Calculated properties

## monoclinic Cr2InGaO6 (space group Pm, No. 6)
HSE06 results
remark: another spin order may be lower
total magnetization: 6.0 μB per formula unit

## orthorhombic CaLaOCl3 (space group Cmmm, No. 65)
r2SCAN+rVV10 results
total spin moment per formula unit: 0.00 μB

## monoclinic Co2SiP (space group P21/c, No. 14)
r2SCAN results
net moment per formula unit: 0.00 μB

## BaCaVO4 (space group I4mm)
r2SCAN results
remark: another spin order may be lower
total spin moment: 0.99 μB/formula unit

## rhombohedral BiHgO3 (space group R-3c, No. 167)
r2SCAN+rVV10 results
magnetic moment per formula unit: 0.00 μB

## trigonal AuSnCo6In4 (space group P3m1, No. 156)
PBEsol results
remark: another spin order may be lower
total spin moment: 6.26 μB per formula unit

## hexagonal Cr3GeC2 (space group P63/mmc, No. 194)
r2SCAN results
total magnetic moment: 2.09 μB/formula unit

## CaFeO2 (space group C2/m)
r2SCAN results
remark: other calculations of this phase find no net moment
total magnetic moment: 3.58 μB per formula unit

## tetragonal LaSbSe (space group P4/nmm, No. 129)
HSEsol results
total magnetic moment: 0.00 μB/formula unit

## monoclinic ZnBe3Mo4N8 (space group Pm, No. 6)
PBEsol results
magnetic moment: 0.00 μB/formula unit

## cubic LiBaSrPt (space group F-43m, No. 216)
r2SCAN results
magnetic moment: 0.00 μB per formula unit

## tetragonal LaTh2SbO4 (space group P4/mmm, No. 123)
r2SCAN results
net magnetic moment: 0.00 μB/formula unit